Calculated properties

We ran MACE-MPA-0 (machine-learned potential) on tetragonal IrSiSr in #129 (remark: doubtful: it relaxed to a cell whose proportions differ from the given one's by over 8%) and found that its unit-cell volume (Z = 2) is 140.1 Å³. We ran GGA-PBEsol on β-trigermanium tetranitride and found that its unit-cell volume (14 atoms) is 173.0 Å³. When Na2MoWIn4F12 in I4/mmm is calculated with GGA-PBEsol (remark: doubtful: the cells may be in different spin or electronic states, so their differences needn't come from the stated change), the unit-cell volume is 624.6 Å³ and the number of formula units Z is 2. We ran GGA-PBEsol on orthorhombic CdCu2Se3SnTe in #38 and found that its unit-cell volume (Z = 4) is 811.4 Å³. When trigonal NiRe2Ti3 in #164 is calculated with r²SCAN, the unit-cell volume is 86.82 Å³, the number of atoms in the cell is 6 and the volume per atom is 14.47 Å³. When orthorhombic caesium lead bromide is calculated with r²SCANh, the unit-cell volume is 811.0 Å³ and the number of formula units Z is 4. When orthorhombic GeMoSiV in #25 is calculated with PET-OMAD-S (machine-learned potential), the unit-cell volume is 114.5 Å³, the number of atoms in the cell is 8 and the volume per atom is 14.32 Å³. We ran r²SCAN on tetragonal Ga4Ir5Mn in #123 and found that its unit-cell volume (10 atoms) is 139.0 Å³. We ran r²SCAN on cubic HfRu2Zr in #225 and found that its unit-cell volume (16 atoms) is 273.3 Å³. We ran MACE-MPA-0 (machine-learned potential) on CaCuOS in Pmmm and found that its unit-cell volume is 66.87 Å³, its number of formula units Z is 1 and its volume per atom is 16.72 Å³. We ran r²SCAN on TiV4Ge3 in I4/mcm and found that its unit-cell volume (Z = 4) is 464.0 Å³. We ran r²SCAN on hexagonal BInTi2 in #194 and found that its unit-cell volume is 129.8 Å³, its number of atoms in the cell is 8 and its volume per atom is 16.22 Å³. We ran MACE-MPA-0 (machine-learned potential) on orthorhombic CuI5NaRb3 in #44 and found that its unit-cell volume is 816.4 Å³, its number of formula units Z is 2 and its volume per atom is 40.82 Å³. When cubic Heusler GaMn3 is calculated with r²SCAN (remark: doubtful), the unit-cell volume is 233.4 Å³ and the number of atoms in the cell is 16. When rhombohedral Al5As2Sb3 in #160 is calculated with r²SCAN, the unit-cell volume (hexagonal axes) is 804.2 Å³ and the number of formula units Z is 3. When monoclinic AuSn in #10 is calculated with PBEsol+D3(BJ), the unit-cell volume is 40.64 Å³, the number of formula units Z is 1 and the volume per atom is 20.32 Å³.